Simulation summary

Ag5NiSn2 [R3m], on the lattice of Cu5NiSn2 by PBEsol+DMFT -> largest local d moment surviving at long times in the paramagnet 0.018 μ_B, max. instantaneous d moment 0.854 μ_B, mass enhancement factor 1.054
scandium vanadate [P2/c], (010) surface by r²SCAN -> surface ionisation energy 7.93 eV
Li2TlGaSe4 [C2] by GGA-PBEsol -> mean atomic volume 24.9 Å³ per atom
Sc6C2O3N [C2/m] by r²SCAN -> ρλ along the worst axis 25.0 ×10⁻¹⁶ Ω m²
Sr3In4Pb [Cmcm], p-type conduction by HSE06 + SOC -> Seebeck coefficient α for a doping density of 1e+18/cm³ at 600 K 3 uV/K, Seebeck coefficient α for a doping density of 1e+19/cm³ at 600 K 4 uV/K, Seebeck coefficient α for a doping density of 1e+20/cm³ at 600 K 5 uV/K, Seebeck coefficient α for a doping density of 1e+21/cm³ at 600 K 18 uV/K
Ba3Au3Ga [C2/m] by r²SCAN -> single-crystal elastic constant C11 43.7 GPa, single-crystal elastic constant C12 25.0 GPa, single-crystal elastic constant C13 23.0 GPa, single-crystal elastic constant C22 60.2 GPa, single-crystal elastic constant C23 28.7 GPa, single-crystal elastic constant C33 41.8 GPa
Np2Ni2In [P4/mbm] by r²SCAN -> cohesive energy per atom 4.39 eV/atom, density ρ 11.77 g/cc
R-3m SrSn2As2(0001) on Fm-3m Cu(110), fit 4 by r2SCAN+rVV10 -> work of separation 1.35 J m-2, closest atomic contact across the interface 2.47 Å, contact potential difference (CPD) -0.831 eV
ScAgIn [P63/mmc] by r²SCAN -> incompressibility 82 GPa
POCl3 [Pmn21], at 1.5 GPa by G0W0+BSE -> binding energy E_b of the lowest-energy direct exciton 2.518 eV, photon energy of the first optically allowed exciton resonance 7.316 eV, optical absorption threshold at 10 per micron 7.174 eV, reflectance R at λ = 589 nm 5.753 %, index of refraction at 589 nm 1.631
La2Pt3Zn4Ga [P-4m2] by r²SCAN -> intraband plasma frequency 4.39 eV, √⟨v_F²⟩ 5.43 ×10⁵ m/s, product of resistivity and mean free path 14.6 ×10⁻¹⁶ Ω m², smallest principal plasma frequency 2.80 eV, plasma frequency along the direction where it is highest 5.00 eV, ρλ product along the best axis 11.2 ×10⁻¹⁶ Ω m²
Rb2Ag2TiSe4 [C222] by HSE06 (remark: doubtful: it includes the strain energy of another functional's geometry) -> E_f -1.06 eV/atom
V2WCr3 [Cmmm] by r²SCAN -> largest local moment 1.88 μ_B, saturation magnetic polarisation J_s 0.00 T, absolute spin polarisation at the Fermi level 0.00 %, energy advantage of parallel spin alignment over the best alternative arrangement -26 meV per magnetic atom
Ba2MnO4 [Pnma] by r2SCAN+U -> maximum spin moment within an atomic sphere 2.30 μ_B, energy of the lowest competing magnetic order relative to the lowest altermagnetic order -5.1 meV per magnetic atom
SrCaSn2Te3S [Pm] by r²SCAN (remark: doubtful) -> static k value 25.6
Y3Ag4Ge4 [Immm] by r²SCAN -> electron-phonon interaction constant λ_el-ph 0.24, share of the total EPC constant due to the three lowest-frequency phonon branches 25 %, T_c 0.00 K, superconducting critical temperature T_c (anisotropic calculation) 0.00 K, phonon-enhanced Sommerfeld coefficient 6.5 mJ/(K² mol of formula units), sum of the spin-up and spin-down DOS at the Fermi energy 0.20 per eV per atom